Calculated properties

Sc₂FeCo₃ [R-3m] by r2SCAN (remark: metallic, and in good metals electrons carry most of the heat) → B/G 3.25, longitudinal sound velocity 5.50 km/s, sound velocity vT (shear mode) 2.57 km/s, average sound velocity 2.89 km/s, T_Debye 358 K, minimal lattice thermal conductivity (k_min) 1.0 W/(m·K)
Li₂UMo₂O₁₀ [P-1] by r2SCAN → B/G 1.45, longitudinal sound velocity 3.19 km/s, sound velocity vT (shear mode) 1.91 km/s, average sound velocity 2.12 km/s, T_Debye 254 K, minimal lattice thermal conductivity (k_min) 0.64 W/(m·K)
Sc2NiRh [P4/mmm] by r2SCAN (remark: metallic, and in good metals electrons carry most of the heat) → B/G 2.36, longitudinal sound velocity 5.64 km/s, sound velocity vT (shear mode) 2.93 km/s, average sound velocity 3.28 km/s, T_Debye 387 K, minimal lattice thermal conductivity (k_min) 1.0 W/(m·K)
Ta₃W₂Mo₃ [Pmmm] by r2SCAN (remark: metallic, and in good metals electrons carry most of the heat) → B/G 2.52, longitudinal sound velocity 5.13 km/s, sound velocity vT (shear mode) 2.61 km/s, average sound velocity 2.93 km/s, T_Debye 343 K, minimal lattice thermal conductivity (k_min) 0.89 W/(m·K)
K2NiF4-type K₂MgF₄ by r2SCAN → B/G 1.88, longitudinal sound velocity 5.63 km/s, sound velocity vT (shear mode) 3.14 km/s, average sound velocity 3.49 km/s, T_Debye 425 K, minimal lattice thermal conductivity (k_min) 1.1 W/(m·K)
Fe2Pt [C2/m] by r2SCAN (remark: metallic, and in good metals electrons carry most of the heat) → B/G 5.94, longitudinal sound velocity 4.36 km/s, sound velocity vT (shear mode) 1.62 km/s, average sound velocity 1.83 km/s, T_Debye 230 K, minimal lattice thermal conductivity (k_min) 0.75 W/(m·K)
Y11Ni4In9 [Cmmm] by r2SCAN (remark: metallic, and in good metals electrons carry most of the heat) → B/G 1.89, longitudinal sound velocity 4.27 km/s, sound velocity vT (shear mode) 2.38 km/s, average sound velocity 2.64 km/s, T_Debye 274 K, minimal lattice thermal conductivity (k_min) 0.61 W/(m·K)
TaIrCu [Imm2] by r2SCAN (remark: metallic, and in good metals electrons carry most of the heat) → B/G 2.64, longitudinal sound velocity 4.80 km/s, sound velocity vT (shear mode) 2.41 km/s, average sound velocity 2.70 km/s, T_Debye 330 K, minimal lattice thermal conductivity (k_min) 0.90 W/(m·K)
TaNbO₄ [C2/m] by r2SCAN → B/G 2.94, longitudinal sound velocity 6.29 km/s, sound velocity vT (shear mode) 3.04 km/s, average sound velocity 3.42 km/s, T_Debye 427 K, minimal lattice thermal conductivity (k_min) 1.2 W/(m·K)
Mo₅CrGa₂ [P-4m2] by r2SCAN (remark: metallic, and in good metals electrons carry most of the heat) → B/G 1.79, longitudinal sound velocity 6.32 km/s, sound velocity vT (shear mode) 3.57 km/s, average sound velocity 3.98 km/s, T_Debye 483 K, minimal lattice thermal conductivity (k_min) 1.2 W/(m·K)
Pd₄Pt₃In [C2/m] by r2SCAN (remark: metallic, and in good metals electrons carry most of the heat) → B/G 3.38, longitudinal sound velocity 4.33 km/s, sound velocity vT (shear mode) 1.99 km/s, average sound velocity 2.25 km/s, T_Debye 268 K, minimal lattice thermal conductivity (k_min) 0.74 W/(m·K)
Rb₂TiIBr₅ [I4mm] by r2SCAN+rVV10 → B/G 1.95, longitudinal sound velocity 2.57 km/s, sound velocity vT (shear mode) 1.42 km/s, average sound velocity 1.58 km/s, T_Debye 147 K, minimal lattice thermal conductivity (k_min) 0.29 W/(m·K)